First-principles data

r²SCAN run on monoclinic Y6Te5Se (space group C2/m, #12) finished: formation energy per atom = -1.61 eV per atom
r2SCAN+U run on perovskite NdTiO3 finished: formation energy per atom = -3.53 eV per atom
r²SCAN run on orthorhombic YNi5Al (space group Pnma, #62) finished: formation energy per atom = -0.40 eV per atom
r²SCAN run on orthorhombic LaScPt2 (space group Amm2, #38) finished: formation energy per atom = -1.20 eV per atom
LDA run on orthorhombic Sb2Te3 (space group Fmm2, #42) (remark: doubtful: it includes the strain energy of another functional's geometry) finished: formation energy per atom = -0.08 eV per atom [expt.: Sb2Te3 (rhombohedral, R-3m): formation enthalpy -56.5 kJ/mol (298 K)]
r2SCAN+rVV10 run on CrSb3C8N8H20F24 (space group P1) finished: formation energy per atom = -1.26 eV per atom
HSE06 run on orthorhombic AgAuCuNbTe4 (space group P222, #16) finished: formation energy per atom = -0.38 eV per atom
MACE-MPA-0 (machine-learned potential) run on tetragonal Hf2TiAl (space group P4/mmm, #123) finished: formation energy per atom = -0.23 eV per atom